Computed values

Q: What does Boltzmann equation in r²SCAN+U give for AgPb2Ni2V3O12 (space group I41/acd) (temperature: 300)?
A: The mean phonon Γ/ω (r2SCAN+U, 300 K) is 4.6 % and the fraction of the lattice thermal conductivity from wave-like tunneling at room temperature in r2SCAN with a Hubbard U correction is 52 %.